Calculated properties

tetragonal TiAuIn2 [P4/mmm, #123], under uniaxial strain of -2.4% in the [001] direction by WC => density of states within about 0.2 eV of the Fermi energy 0.536 states/eV per atom, mean magnitude of the group velocity on the Fermi surface 4.276 10⁵ m/s